[DD-RSH-CAM] rutile (TiO2), Sc replacing Ti (ScTi): charge-state transition level (1+/1-) referenced to the VBM = 0.63 eV, charge-state transition level (1+/1-) under the CBM = 3.44 eV
[r2SCAN] Re3CoOs (Cmcm): density = 19.49 g/cm^3, cohesive energy = 7.10 eV/atom, density of states at the Fermi level = 0.52 per eV per atom
[r2SCAN] cubic MnNiRhSn (F-43m): Sn 5s orbital occupancy per atom = 1.4, occupied Sn 5s band center relative to the Fermi level = -8.95 eV, Sn 5p orbital occupancy per atom = 3.1, occupied Sn 5p band center relative to the Fermi level = -4.39 eV
[r2SCAN] tetragonal ThCr2Si2 (I4/mmm): mean atoms-in-molecules (AIM) basin volume for Th = 22.2 Å^3, mean atoms-in-molecules (AIM) basin volume for Cr = 13.4 Å^3, mean atoms-in-molecules (AIM) basin volume for Si = 20.3 Å^3
[r2SCAN] orthorhombic Cu2SiSeS2 (Imm2), (121) surface (remark: may be polar): surface energy σ = 0.47 J m⁻²
[r2SCAN] orthorhombic Ni2Ta11Se8 (Pnnm): net spin moment with SOC = 0.34 μB per formula unit
[r2SCAN] LaYMo2N6 (Amm2), -2.25% biaxial strain in the (010) plane, other dimensions held: calculated E_gap = 0.99 eV
[r2SCAN] rhombohedral Y2Zn12Al5 (R-3m): unscreened free-electron (Drude) plasma energy = 4.14 eV, lowest bare plasma energy over all polarisations = 4.06 eV, lowest bulk plasmon energy = 13.41 eV, plasmonic figure of merit −ε′/ε″ at 633 nm = 0.25, fraction of incident sunlight absorbed by an opaque specimen = 30 %, fraction of daylight transmitted by a 10-nm-thick film = 10 %
[HSEsol] tetragonal PtNi2Ga (P4/mmm): average DOS within approximately ±0.2 eV of the Fermi level = 0.244 states/eV per atom, spin polarisation of the electronic states near the Fermi level = -23.90 %, highest spin magnetic moment among all atomic sites = 0.691 Bohr magnetons
[PET-OMat-S (machine-learned potential)] Zn4Sn2Te3Se3 (C2/m): bulk modulus = 31 GPa
[r2SCAN] tetragonal CoIrAl2 (P4/mmm): shortest Co–Al distance = 2.54 Å, shortest Ir–Al distance = 2.54 Å
[r2SCAN] Si3B2N6 (I-43m): total magnetic moment per atom = 0.00 μB/atom
[PBEsol] cubic NpPd7 (Fm-3m): mean linear thermal expansion coefficient at room temperature (full QHA, PBEsol) = 13.1 ×10⁻⁶ K⁻¹, degree of cancellation of the positive part of the thermal expansion by negative-γ phonon modes at room temperature with the PBEsol functional = 0.00 %
[r2SCAN+rVV10] MgInNpCl6 (P-31c): shortest Mg–Cl distance = 2.51 Å, shortest Np–Cl distance = 2.75 Å, shortest In–Cl distance = 3.13 Å
[r2SCAN+rVV10] monoclinic UOI3 (C2/m): U 6d orbital occupancy per atom = 2.1, occupied U 6d band centre relative to the VBM = -3.84 eV, U 5f orbital occupancy per atom = 2.7, occupied U 5f band centre relative to the VBM = -1.33 eV, O 2p orbital occupancy per atom = 4.5, occupied O 2p band centre relative to the VBM = -4.64 eV
[r2SCAN] tetragonal Zr4NiAu (P4/mcc): bulk resistivity times mean free path along the axis where the product is largest = 25.2 ×10⁻¹⁶ Ω m²